Simulation summary

compound & space group & system & functional & result \\
\hline
GaTi$_6$C & R$\bar{3}$, No. 148 & - & r²SCAN & V$_{zz}$(Ti) -5.15 ×10²¹ V/m²; η of the EFG at Ti 0.35; magnitude of the Ti quadrupole coupling constant 30.8 MHz; highest Ti NQR frequency 6.51 MHz; V$_{zz}$(Ga) 2.09 ×10²¹ V/m²; η of the EFG at Ga 0.00 \\
CaAgZn10 & Pmmm & - & r²SCAN & density of states at the Fermi level 0.31 per eV per atom \\
PtSc$_2$Si$_3$ & Fmmm, No. 69 & - & r²SCAN & R(450 nm) 46 %; R(550 nm) 52 %; R(633 nm) 51 %; R(650 nm) 50 % \\
2H-tungsten disulfide & - & $\mathrm{N_{i}}$ center & DD-RSH-CAM & zero-phonon energy for hole capture at a centre of charge -1 0.82 eV; relaxation energy for hole capture in charge state -1 0.09 eV; mean phonon energy ħω for hole capture at q = -1 41 meV; lower limit of the Huang-Rhys parameter for hole capture at q = -1 2.2; classical hole capture barrier from the configuration coordinate diagram (initial charge -1) 1.49 eV; emission peak energy for radiative hole capture in charge state -1 0.73 eV \\